Calculated properties

r2SCAN+U+rVV10 gives CsNaWBr6 in P-31c, trigonal an energy above the hull (EAH) of 77 meV per atom and a density of 3.93 g/cm³.

r2SCAN+rVV10 gives Rb2Li2P2S6 in C2/m an energy above the hull (EAH) of 47 meV per atom, a cohesive energy (E_coh) of 3.57 eV/atom and a density of 2.42 g/cm³.